Computed values

We ran PET-OMat-S (machine-learned potential) on Ti<sub>2</sub>CrB<sub>2</sub> (P4/mbm) and found that its cell volume V (10 atoms) is 107.2 Å³.
We ran r2SCAN on V<sub>4</sub>ZnSi<sub>3</sub> (R3) and found that its volume of the unit cell (hexagonal axes) is 321.4 Å³ and its number of atoms in the cell is 24.
We ran HSE06 on Pb<sub>5</sub>C<sub>4</sub>Ge (I-4) and found that its cell volume (20 atoms) is 408.3 Å³.
When ZrTi<sub>2</sub>N<sub>3</sub> (I4/mmm) is calculated with optB86b-vdW, the conventional cell volume is 125.5 Å³, the number of atoms in the cell is 12 and the volume per atom is 10.46 Å³.
We ran MACE-MPA-0 (machine-learned potential) on Sn<sub>2</sub>InN (R3m) and found that its conventional cell volume (hexagonal axes) is 267.9 Å³ and its number of formula units Z is 3.
When scheelite-type calcium selenate is calculated with LDA, the conventional cell volume is 282.8 Å³ and the number of atoms in the cell is 24.
We ran r2SCAN on Si3B4O12 (Cm) and found that its cell volume (Z = 8) is 3516 Å³.
We ran r2SCAN+rVV10 on C<sub>2</sub>H<sub>6</sub>ClN<sub>5</sub> (P2<sub>1</sub>2<sub>1</sub>2<sub>1</sub>) and found that its unit cell volume is 543.8 Å³ and its number of formula units Z is 4.
We ran r2SCAN+SOC on ScRuGa (P-62m) and found that its cell volume is 145.8 Å³ and its number of atoms in the cell is 9.
We ran PBEsol on Cs<sub>4</sub>Ca<sub>4</sub>SbPAs<sub>2</sub> (I4mm) and found that its unit cell volume (24 atoms) is 883.1 Å³.
When CuScHf2N4 (Cmmm) is calculated with r2SCAN, the unit cell volume (16 atoms) is 188.2 Å³ and the volume per atom is 11.76 Å³.
We ran r2SCAN on TaFe<sub>5</sub> (Cmmm) and found that its cell volume V (Z = 2) is 150.5 Å³.
We ran r2SCAN+D4 on C<sub>8</sub>H<sub>5</sub>ClP<sub>4</sub> (P-1) and found that its volume of the unit cell is 501.7 Å³ and its number of formula units Z is 2.
We ran PBE on Li2HfCoP2 (P-4m2) and found that its unit cell volume (Z = 1) is 97.57 Å³ and its volume per atom is 16.26 Å³.
When Y<sub>2</sub>Ga<sub>2</sub>AlSb<sub>5</sub> (R3m) is calculated with LC-ωPBE, the conventional cell volume (hexagonal axes, Z = 3) is 972.7 Å³.
We ran HISS on YPt5Te (P4/mmm) and found that its unit cell volume is 126.3 Å³, its number of atoms in the cell is 7 and its volume per atom is 18.04 Å³.
We ran MACE-MPA-0 (machine-learned potential) on CoNiSi2 (Pmn21) and found that its cell volume (8 atoms) is 94.49 Å³.
When Sc<sub>2</sub>Ru<sub>3</sub>Co<sub>3</sub>C<sub>2</sub> (P-4m2) is calculated with PBE, the unit cell volume (10 atoms) is 123.7 Å³ and the volume per atom is 12.37 Å³.
We ran WC on fluorite-type LuH2 (Fm-3m) and found that its cell volume is 121.8 Å³ and its number of atoms in the cell is 12.
We ran LDA on lanthanum scandate (LaScO<sub>3</sub>) (C2/m) and found that its cell volume V (Z = 4) is 276.9 Å³.
When RbLi2TeI (I4mm) is calculated with r2SCAN+rVV10, the cell volume V (Z = 2) is 313.3 Å³.
When LiYTeSe (R3m) is calculated with r2SCAN, the conventional cell volume (hexagonal axes) is 312.0 Å³, the number of atoms in the cell is 12 and the volume per atom is 26.00 Å³.
When MgIrGa<sub>3</sub> (P2<sub>1</sub>/m) is calculated with r2SCAN, the unit-cell volume is 168.8 Å³, the number of formula units Z is 2 and the volume per atom is 16.88 Å³.
We ran r2SCAN+D3(BJ) on CdPbAs<sub>2</sub> (Ama2) and found that its unit cell volume (Z = 8) is 947.9 Å³.